{"compound": "Sr3P3N7", "space_group": "P2/c, monoclinic", "method": "DFT-r2SCAN", "rigidity modulus [GPa]": 55, "elastic modulus [GPa]": 140}
{"compound": "Mg3In2Se6", "space_group": "R3, rhombohedral", "method": "DFT-r2SCAN", "rigidity modulus [GPa]": 15, "elastic modulus [GPa]": 40}
{"compound": "ZrPt12Sn3", "space_group": "P4/mmm", "method": "DFT-r2SCAN", "rigidity modulus [GPa]": 71.2, "elastic modulus [GPa]": 193, "Poisson's ratio": 0.36, "ρ [g/cm^3]": 17.7, "B [GPa]": 224, "A_U": 0.28}
{"compound": "LaNbPO", "space_group": "P4/nmm", "method": "DFT-r2SCAN", "rigidity modulus [GPa]": 41.4, "elastic modulus [GPa]": 109, "Poisson's ratio": 0.32, "ρ [g/cm^3]": 6.11, "B [GPa]": 98.9, "A_U": 1.2}
{"compound": "Sn2MoF8", "space_group": "P-1, triclinic", "method": "r²SCAN+U+rVV10", "rigidity modulus [GPa]": 13.9, "elastic modulus [GPa]": 34.7, "Poisson's ratio": 0.25, "ρ [g/cm^3]": 4.84, "B [GPa]": 21.3, "A_U": 1.5}
{"compound": "Zn7FeGaO10", "space_group": "R3m", "method": "r²SCAN+U", "rigidity modulus [GPa]": 45, "elastic modulus [GPa]": 123}
{"compound": "Ta5Ge3", "space_group": "I4/mcm, tetragonal", "method": "DFT-r2SCAN", "rigidity modulus [GPa]": 119, "elastic modulus [GPa]": 301, "Poisson's ratio": 0.27, "ρ [g/cm^3]": 14.1, "B [GPa]": 215, "A_U": 0.05}
{"compound": "double perovskite Ca2LuNbO6", "method": "DFT-r2SCAN", "rigidity modulus [GPa]": 88.4, "elastic modulus [GPa]": 223, "Poisson's ratio": 0.26, "ρ [g/cm^3]": 5.77, "B [GPa]": 157, "A_U": 0.12}
{"compound": "SrLa3LuSi3O13", "space_group": "P21, monoclinic", "method": "DFT-r2SCAN", "rigidity modulus [GPa]": 59, "elastic modulus [GPa]": 154}
{"compound": "SrMg2Cu2", "space_group": "C2/m, monoclinic", "method": "DFT-r2SCAN", "rigidity modulus [GPa]": 21.1, "elastic modulus [GPa]": 54.0, "Poisson's ratio": 0.28, "ρ [g/cm^3]": 3.80, "B [GPa]": 40.0, "A_U": 0.30}
{"compound": "Nb2B3", "space_group": "Cmcm, orthorhombic", "method": "DFT-r2SCAN", "rigidity modulus [GPa]": 220, "elastic modulus [GPa]": 527, "Poisson's ratio": 0.20, "ρ [g/cm^3]": 7.19, "B [GPa]": 288, "A_U": 0.10}
{"compound": "Au3Ge2Bi2", "space_group": "C2/m, monoclinic", "method": "r²SCAN+rVV10", "rigidity modulus [GPa]": 11.0, "elastic modulus [GPa]": 31.1, "Poisson's ratio": 0.42, "ρ [g/cm^3]": 11.3, "B [GPa]": 60.9, "A_U": 2.5}
{"compound": "Ba2Cu2SeSF2", "space_group": "P4mm, tetragonal", "method": "DFT-r2SCAN", "rigidity modulus [GPa]": 27.8, "elastic modulus [GPa]": 72.7, "Poisson's ratio": 0.31, "ρ [g/cm^3]": 5.80, "B [GPa]": 63.1, "A_U": 0.40}
{"compound": "BaIn6Sn2", "space_group": "P4/mmm, tetragonal", "method": "DFT-r2SCAN", "rigidity modulus [GPa]": 5.1, "elastic modulus [GPa]": 14.7, "Poisson's ratio": 0.43, "ρ [g/cm^3]": 6.64, "B [GPa]": 37.3, "A_U": 1.8}
{"compound": "Ta2Fe3Ga", "space_group": "P63/mmc, hexagonal", "method": "DFT-r2SCAN", "rigidity modulus [GPa]": 106, "elastic modulus [GPa]": 267, "Poisson's ratio": 0.26, "ρ [g/cm^3]": 12.1, "B [GPa]": 188, "A_U": 0.45}
{"compound": "LaZrZn2", "space_group": "P4/mmm, tetragonal", "method": "DFT-r2SCAN", "rigidity modulus [GPa]": 32.7, "elastic modulus [GPa]": 85.6, "Poisson's ratio": 0.31, "ρ [g/cm^3]": 6.83, "B [GPa]": 74.4, "A_U": 1.1}